{"formula": "(0001) rhombohedral Ti4Ta3Hg2B12 surface", "sg": "R-3m, #166", "xc": "the study of adsorption in HSE06 (starting from r2SCAN's structures)", "E_ads(O) from HSE06 [eV]": 2.52}